DFT results

Q: What does r²SCAN give for the iridium tantalum sulfide IrTa$_3$S$_6$ [P6$_3$/mcm] (spin polarisation off)?
A: The theoretical density is 8.93 g/cm^3, the cohesive energy is 5.94 eV per atom and the density of states at the Fermi energy is 0.293 per eV per atom.

Task: estimate the PBE result for the barium lanthanum bismuth selenide Ba$_2$LaBiSe$_2$ [I4/mmm].
Answer: theoretical density 5.86 g/cm^3, decomposition energy (negative if stable) 41 meV atom⁻¹ and cohesive energy 4.33 eV per atom

Q: What does r2SCAN+rVV10 give for Cs2UHfTe6 [Fm-3m]?
A: The theoretical density is 6.29 g/cm^3, the decomposition energy (negative if stable) is 93 meV atom⁻¹, the cohesive energy is 3.91 eV per atom and the density of states at the Fermi energy is 0.33 per eV per atom.

Q: What does r²SCAN give for the La-Os-Cd compound La$_6$OsCd$_2$ [Immm]?
A: The theoretical density is 7.19 g/cm^3, the decomposition energy (negative if stable) is 41 meV atom⁻¹, the cohesive energy is 3.99 eV per atom and the density of states at the Fermi energy is 1.09 per eV per atom.

Task: estimate the r²SCAN result for the zirconium titanium oxide ZrTi$_2$O$_3$ [P$\bar{6}$].
Answer: theoretical density 5.78 g/cm^3, decomposition energy (negative if stable) 62 meV atom⁻¹, cohesive energy 6.73 eV per atom and density of states at the Fermi energy 0.07 per eV per atom

Task: estimate the r2SCAN+rVV10 result for Li2FeGaTe4 [P-4m2].
Answer: theoretical density 4.99 g/cm^3, decomposition energy (negative if stable) 112 meV atom⁻¹ and cohesive energy 3.15 eV per atom

Q: What does r²SCAN give for SrCoO$_3$ (strontium cobaltite) [I4/mmm]?
A: The theoretical density is 5.74 g/cm^3, the decomposition energy (negative if stable) is 85 meV atom⁻¹, the cohesive energy is 4.96 eV per atom and the density of states at the Fermi energy is 0.18 per eV per atom.
As measured, SrCoO3 (perovskite, Pm-3m) has a density of 5.605 g/cm³ (from unit-cell volume).

Task: estimate the r²SCAN result for the Sc-Sn compound ScSn$_4$ [Cmmm].
Answer: theoretical density 6.79 g/cm^3, cohesive energy 3.63 eV per atom and density of states at the Fermi energy 0.464 per eV per atom